r²SCAN+rVV10 with HSE06 band edges gives the orthorhombic perovskite BaTiO3(100)/TlInS2(0001) heterojunction a valence band offset (BaTiO3 relative to TlInS2) of -3.09 eV and a conduction band offset (BaTiO3 relative to TlInS2) of -0.35 eV.
r²SCAN+rVV10 with HSE06 band edges gives Pmn21 Cu3AsS4(010) on P63/m Si3N4(10-10) a valence band offset (Cu3AsS4 relative to Si3N4) of 1.41 eV and a conduction band offset (Cu3AsS4 relative to Si3N4) of -3.41 eV.
r²SCAN+rVV10 with HSE06 band edges predicts that the InBr(010)/PbS(100) heterojunction has a valence band offset (InBr relative to PbS) of 0.00 eV.
r²SCAN+rVV10 with HSE06 band edges gives the cubic ZnS(100)/t-HfO2(100) heterojunction a valence band offset (ZnS relative to HfO2) of 2.05 eV and a conduction band offset (ZnS relative to HfO2) of -0.855 eV.
r²SCAN+rVV10 with dielectric-dependent hybrid r²SCAN band edges gives I-42d AgGaTe2(110) on I-42d ZnSnSb2(110) (remark: not checked against measurements) a valence band offset (AgGaTe2 relative to ZnSnSb2) of -0.57 eV and a conduction band offset (AgGaTe2 relative to ZnSnSb2) of 0.27 eV.
r²SCAN+rVV10 with HSE06 band edges gives I-42d CdSnAs2(100) on F-43m InP(100), fit 2 (remark: not checked against measurements) a valence band offset (CdSnAs2 relative to InP) of 0.53 eV and a conduction band offset (CdSnAs2 relative to InP) of -0.66 eV.
r²SCAN+rVV10 with HSE06 band edges predicts that Pca21 ZrO2(110) on I4/mcm Ba3SiO5(112), fit 2 has a valence band offset (ZrO2 relative to Ba3SiO5) of -2.33 eV and a conduction band offset (ZrO2 relative to Ba3SiO5) of -1.77 eV.
r²SCAN+rVV10 with HSE06 band edges gives the Ga2AsP(100) [zincblende (110)]/HgCdTe2(100) [zincblende (110)] heterojunction a valence band offset (Ga2AsP relative to HgCdTe2) of -0.21 eV and a conduction band offset (Ga2AsP relative to HgCdTe2) of 1.12 eV.
r²SCAN+rVV10 with HSE06 band edges gives the Sr4As2O(001)/MoSe2(0001) heterojunction a valence band offset (Sr4As2O relative to MoSe2) of 0.847 eV and a conduction band offset (Sr4As2O relative to MoSe2) of 1.19 eV.
r²SCAN+rVV10 with HSE06 band edges gives the NaInSe2(10-14)/Cu3TaSe4(100) heterojunction a valence band offset (NaInSe2 relative to Cu3TaSe4) of -0.20 eV and a conduction band offset (NaInSe2 relative to Cu3TaSe4) of -0.81 eV.
r²SCAN+rVV10 with HSE06 band edges gives the BaF2(110)/t-HfO2(100) heterojunction a valence band offset (BaF2 relative to HfO2) of -1.98 eV and a conduction band offset (BaF2 relative to HfO2) of 0.546 eV.
r²SCAN+rVV10 with HSE06 band edges gives the Ca3WO6(10-1)/Gd3BiO3(100) heterojunction (remark: 4f levels left out) a valence band offset (Ca3WO6 relative to Gd3BiO3) of -4.40 eV and a conduction band offset (Ca3WO6 relative to Gd3BiO3) of -0.40 eV.
r²SCAN+rVV10 with HSE06 band edges gives the polar orthorhombic ZrO2(100)/SrSe(100) heterojunction a valence band offset (ZrO2 relative to SrSe) of -2.66 eV and a conduction band offset (ZrO2 relative to SrSe) of -0.0952 eV.
r²SCAN+rVV10 with HSE06 band edges gives the Rb2Se(110)/Ga2AsP(100) [zincblende (110)] heterojunction a valence band offset (Rb2Se relative to Ga2AsP) of -1.36 eV and a conduction band offset (Rb2Se relative to Ga2AsP) of -0.49 eV.
r²SCAN+rVV10 gives I-42d CuInS2(110) on F-43m AlAs(110) a valence band offset (CuInS2 relative to AlAs) of 0.29 eV.
r²SCAN+rVV10 with HSE06 band edges gives Fm-3m BaF2(111) on Fm-3m Tl2PtCl6(111) a valence band offset (BaF2 relative to Tl2PtCl6) of -1.65 eV and a conduction band offset (BaF2 relative to Tl2PtCl6) of 4.63 eV.
r²SCAN+rVV10 with HSE06 band edges gives the BaCu2O2(100)/hexagonal GaN(11-20) heterojunction a valence band offset (BaCu2O2 relative to GaN) of -0.06 eV and a conduction band offset (BaCu2O2 relative to GaN) of -0.67 eV.
r²SCAN+rVV10 with HSE06 band edges predicts that the Bi2Te3(0001)/KNdTe2(0001) heterojunction (remark: 4f levels left out) has a valence band offset (Bi2Te3 relative to KNdTe2) of -0.815 eV and a conduction band offset (Bi2Te3 relative to KNdTe2) of -2.14 eV.
r²SCAN+rVV10 with HSE06 band edges predicts that the t-ZrO2(100)/zinc-blende BN(110) heterojunction has a valence band offset (ZrO2 relative to BN) of -1.67 eV and a conduction band offset (ZrO2 relative to BN) of -1.77 eV.
r²SCAN+rVV10 with HSE06 band edges gives the ScF3(110)/SnSe(100) [Pnma] heterojunction a valence band offset (ScF3 relative to SnSe) of -7.88 eV and a conduction band offset (ScF3 relative to SnSe) of -0.07 eV.
r²SCAN+rVV10 with HSE06 band edges predicts that R-3c AlF3(01-12) on R-3 BaSnF6(01-12) has a valence band offset (AlF3 relative to BaSnF6) of -0.410 eV and a conduction band offset (AlF3 relative to BaSnF6) of 2.58 eV.
r²SCAN+rVV10 with HSE06 band edges gives the Al5C3N(0001)/MgV2O6(001) heterojunction a valence band offset (Al5C3N relative to MgV2O6) of 2.71 eV and a conduction band offset (Al5C3N relative to MgV2O6) of 1.03 eV.
r²SCAN+rVV10 with HSE06 band edges predicts that the ZnCr2O4(110)/Bi2Al4O9(100) heterojunction has a valence band offset (ZnCr2O4 relative to Bi2Al4O9) of -0.82 eV and a conduction band offset (ZnCr2O4 relative to Bi2Al4O9) of -0.42 eV.
r²SCAN+rVV10 with HSE06 band edges predicts that Pnma CaSnO3(010) on F-43m GaAs(100), fit 2 has a valence band offset (CaSnO3 relative to GaAs) of -2.72 eV and a conduction band offset (CaSnO3 relative to GaAs) of 0.182 eV.